Simulation summary

1. ReVSe₄ (P-6m2, #187): PBE+D3(BJ) conventional cell volume (Z = 1) 113.9 Å³
2. Si₂CGe (Cm, #8): DFT (PBEsol) volume of the unit cell 238.5 Å³, number of formula units Z 4, volume per atom 14.90 Å³
3. Si₂GeSn (P-4m2, #115): DFT-LDA unit cell volume 95.36 Å³, number of formula units Z 1
4. LuGe2TaO6 (Fm-3m): MACE-MPA-0 (machine-learned potential) unit cell volume (Z = 4) 561.3 Å³
5. CuSnO2 (P4mm): PBE+D3(BJ) volume of the conventional unit cell (4 atoms) 59.95 Å³
6. Ni₂Ir₃ (C2/m, #12): PET-OMat-S (machine-learned potential) cell volume 131.1 Å³, number of formula units Z 2
7. ScHAt2 (P63/mmc): PET-MAD-S 1.6+D3(BJ) (machine-learned potential) cell volume 200.1 Å³, number of atoms in the cell 8, volume per atom 25.02 Å³
8. alpha-cristobalite SiO2 (P41212): rigid-ion Morse (force field) unit-cell volume 159.7 Å³, number of atoms in the cell 12
9. AlHf₄AsN₂ (P-6m2, #187): DFT (PBEsol) conventional cell volume (Z = 1) 121.6 Å³, volume per atom 15.20 Å³
10. V₅WN₃ (P3m1, #156): vdW-DF2 volume of the conventional unit cell 103.6 Å³, number of formula units Z 1, volume per atom 11.51 Å³
11. TaLaO₄ (P-4m2, #115): DFT-LDA unit-cell volume 71.84 Å³, number of atoms in the cell 6, volume per atom 11.97 Å³
12. Sr4S3Se (Pm-3m): r2SCAN meta-GGA volume of the conventional unit cell 227.4 Å³, number of atoms in the cell 8